formula, symmetry, functional, result
LaPdGa6, P4/mmm, r2SCAN, elastic tensor component C11 126 GPa; elastic tensor component C12 58.5 GPa; elastic tensor component C13 68.1 GPa; elastic tensor component C33 147 GPa; elastic tensor component C44 31.3 GPa; elastic tensor component C66 20.8 GPa
RhPd9Cu2, "P4/mmm, #123", r2SCAN, elastic tensor component C11 228 GPa; elastic tensor component C12 160 GPa; elastic tensor component C13 160 GPa; elastic tensor component C33 226 GPa; elastic tensor component C44 88.3 GPa; elastic tensor component C66 90.9 GPa
AlVO4, "P-1, #2", r2SCAN, elastic tensor component C11 228 GPa; elastic tensor component C12 87.4 GPa; elastic tensor component C13 70.4 GPa; elastic tensor component C22 224 GPa; elastic tensor component C23 83.3 GPa; elastic tensor component C33 182 GPa
SrInAl, "Ima2, #46", r2SCAN, elastic tensor component C11 85.5 GPa; elastic tensor component C12 32.2 GPa; elastic tensor component C13 19.0 GPa; elastic tensor component C22 70.3 GPa; elastic tensor component C23 27.3 GPa; elastic tensor component C33 79.5 GPa
BaLaGaO4, "P2_12_12_1, #19", r2SCAN, elastic tensor component C44 48.8 GPa; elastic tensor component C55 59.8 GPa; elastic tensor component C66 32.6 GPa
AgSnO(PO4), C2/c, r2SCAN, elastic tensor component C44 3.4 GPa; elastic tensor component C55 76.3 GPa; elastic tensor component C66 36.6 GPa; elastic tensor component C15 24.0 GPa; elastic tensor component C25 -0.9 GPa; elastic tensor component C35 -28.7 GPa
C5H7N3O2, "P-1, #2", r²SCAN+rVV10, elastic tensor component C44 10.2 GPa; elastic tensor component C55 15.4 GPa; elastic tensor component C66 4.2 GPa; elastic tensor component C14 3.3 GPa; elastic tensor component C15 2.5 GPa; elastic tensor component C16 1.0 GPa
Ca2MgRh2In3, "Cm, #8", r2SCAN, elastic tensor component C44 51.6 GPa; elastic tensor component C55 32.0 GPa; elastic tensor component C66 29.1 GPa; elastic tensor component C15 0.5 GPa; elastic tensor component C25 3.0 GPa; elastic tensor component C35 2.7 GPa